According to DFT-HSE06, double perovskite Ba2MoNiO6 (Fm-3m) (remark: not the ground state) has a volume of the conventional unit cell of 520.2 Å³, a number of formula units Z of 4 and a volume per atom of 13.01 Å³. According to DFT-r2SCAN, Hf4C3N (Pm-3m) has a cell volume V of 97.52 Å³, a number of atoms in the cell of 8 and a volume per atom of 12.19 Å³. At the rev-vdW-DF2 level, triclinic Bi4 S2 Sb2 Se4 Te3 (No. 2) shows a unit-cell volume of 444.8 Å³, a number of atoms in the cell of 15 and a volume per atom of 29.65 Å³. According to DFT (LDA), CSi3 (R3m) has a volume of the conventional unit cell (hexagonal axes, Z = 3) of 170.1 Å³. At the DFT-PBE level, tetragonal Nb1 O6 Sr2 Ti1 (No. 123) shows a unit cell volume (Z = 1) of 128.6 Å³ and a volume per atom of 12.86 Å³. According to SevenNet-0 (machine-learned potential), monoclinic Al1 C3 Ta1 Zr1 (No. 5) has a unit cell volume (12 atoms) of 138.3 Å³. At the r2SCAN+rVV10 level, monoclinic I6 Te1 Tl2 (No. 14) shows a unit-cell volume (18 atoms) of 721.4 Å³. At the B3LYP level, Ni3Si (Pm-3m) shows a cell volume V (Z = 1) of 43.28 Å³ and a volume per atom of 10.82 Å³. According to DFT-r2SCAN, monoclinic Al3 In1 N4 (No. 8) has a volume of the conventional unit cell of 185.8 Å³ and a number of formula units Z of 2. According to DFT-r2SCAN, Rb5LiMoO6 (P-42m) has a volume of the unit cell of 342.6 Å³ and a number of formula units Z of 1. According to DFT-r2SCAN, monoclinic B5 Ta1 Zr1 (No. 12) has a cell volume (28 atoms) of 259.8 Å³. According to SevenNet-l3i5 (machine-learned potential), trigonal Ba1 La1 Ni2 Sb2 (No. 164) has a conventional cell volume of 154.8 Å³ and a number of atoms in the cell of 6.